{"compound": "Sr2PtAuIn12", "space_group": "I4/mmm", "method": "mBEEF", "cell volume per atom [Å³ per atom]": 26.1}